Simulation summary

At the DFT-r2SCAN level, Ga₁₁Zn in No. 191 shows a conventional cell volume of 214.3 Å³ and a number of atoms in the cell of 12.
At the PBE+D3 level, SiO2 in P6222 shows a volume of the unit cell of 124.8 Å³ and a number of formula units Z of 3.
At the DFT-r2SCAN level, AuPbCs₂F₆ in No. 225 shows a cell volume of 802.4 Å³ and a number of formula units Z of 4.
At the SevenNet-l3i5 (machine-learned potential) level, CoSb2-type IrN₂ shows a unit cell volume of 112.5 Å³ and a number of formula units Z of 4.
At the r2SCAN+rVV10 level, Cd₄TeSe₂S in No. 121 shows a volume of the conventional unit cell (16 atoms) of 462.6 Å³.
At the DFT-PBEsol level, Sc₂O₂Te in No. 164 shows a cell volume (Z = 1) of 77.30 Å³ and a volume per atom of 15.46 Å³.
According to DFT-HSE06, BaSrCa₄P₂Bi₂ in No. 107 has a conventional cell volume (20 atoms) of 739.1 Å³.
At the DFT-PBEsol level, ZnIrSr₂ in No. 160 shows a cell volume (hexagonal axes, 12 atoms) of 377.9 Å³.
At the DFT-PBEsol level, CoCuGe2 in Pmn21 shows a volume of the conventional unit cell of 107.7 Å³, a number of formula units Z of 2 and a volume per atom of 13.47 Å³.
According to DFT-PBEsol, Ni3Fe in R-3m has a cell volume (hexagonal axes, 12 atoms) of 126.8 Å³.
According to DFT-r2SCAN, Li2BeTiO4 in I-4 has a volume of the conventional unit cell of 155.5 Å³, a number of atoms in the cell of 16 and a volume per atom of 9.720 Å³.
According to DFT-PBEsol, Al₅CuRh₄ in No. 123 has a volume of the conventional unit cell of 132.1 Å³ and a number of formula units Z of 1.
According to DFT-r2SCAN, Cu₅NiRu₄ in No. 156 has a volume of the conventional unit cell (Z = 1) of 124.9 Å³ and a volume per atom of 12.49 Å³.
At the SevenNet-0+D3(BJ) (machine-learned potential) level, MgCdTe2 in R3m shows a unit cell volume (hexagonal axes) of 405.5 Å³ and a number of atoms in the cell of 12.
At the PBE+D3(BJ) level, S in Pm-3m shows a volume of the unit cell (1 atom) of 16.51 Å³.
According to PET-OMAD-S (machine-learned potential), ordered Sc₀.₆In₀.₄N in No. 166 has a unit cell volume (hexagonal axes, 30 atoms) of 351.0 Å³.